Computed values

Crystal, Symmetry, System, Functional, Remark, Result, measured
LaCr4Se8, R-3m, -, r2SCAN, without LO-TO splitting, highest Γ-point phonon frequency 268 cm-1, -
ordered Mg0.5Zn0.5O, I41/amd, -, an optimally tuned hybrid with spin-orbit coupling, -, theoretical VBM–CBM gap 4.74 eV, Mg0.5Zn0.5O (alloy): band gap 4.5 eV (film)
Eu2SnO4, Pbam, -, r2SCAN, -, Bader volume averaged over Eu sites 17.8 Å^3; Bader volume averaged over Sn sites 11.1 Å^3; Bader volume averaged over O sites 13.8 Å^3, -
RbNp(PO4)2, C2/m, -, r2SCAN+U, -, average QTAIM charge of Rb 0.92 e; average QTAIM charge of Np 2.90 e; average QTAIM charge of P 3.86 e; average QTAIM charge of O -1.44 e, -
Ce2SCl4, C2/c, -, r2SCAN+U, -, conduction-band density-of-states effective mass 20 m0; N_c at 300 K 2.2e+21 per cm³; energy distance to the next-lowest conduction band with the same spin orientation 0.00 eV; E_CBM(opposite spin) − E_CBM 0.73 eV; hole DOS effective mass 17 m0; effective density of states for holes at T = 300 K 1.8e+21 per cm³, -
Sc2TeS2, Immm, holes, r2SCAN+SOC, "The undoped crystal's own electrons and holes change the coefficient by 10 μV/K or more up to 10¹⁸ per cm³ at 900 K, and the second set's often at heavier doping and lower temperature too. Those values hang on the gap, and on giving electrons and holes the same relaxation time. r2SCAN usually makes a gap too narrow. HSE06 gives these bands a gap of 1.43 eV", Seebeck coefficient at 900 K and a carrier concentration of 1e+18 cm⁻³ 538 μV K⁻¹; Seebeck coefficient at 900 K and a carrier concentration of 1e+19 cm⁻³ 373 μV K⁻¹; Seebeck coefficient at 900 K and a carrier concentration of 1e+20 cm⁻³ 205 μV K⁻¹; Seebeck coefficient at 900 K and a carrier concentration of 1e+21 cm⁻³ 110 μV K⁻¹, -
Mg2ZnS3, Cc, "temperature: 300, mass of: Zn, mass: 24.3", "Boltzmann equation in r2SCAN+rVV10, with Zn's mass set to 24.3", -, "Γ_4ph/Γ_total of heat-carrying phonons at 300 K (r2SCAN, BTE, mass of one element changed) 12.6 %; mean free path above which phonons carry half of the heat at 300 K (Boltzmann transport equation, r²SCAN, altered mass for one element) 81.6 nm; κ_L along a at 300 K (BTE, r2SCAN, one element's mass modified) 29.18 W/(m·K); r2SCAN lattice thermal conductivity κ_lat in the b direction at 300 K from the Boltzmann transport equation with one element's mass altered 26.20 W/(m·K); κ_ph ∥ c (300 K, phonon BTE, DFT-r2SCAN, modified mass for one element) 29.12 W/(m·K)", -
NbFeNiRh, Pmmm, -, r2SCAN, -, magnetisation μ_0M 0.41 T; degree of spin polarisation at the Fermi energy -82 %, -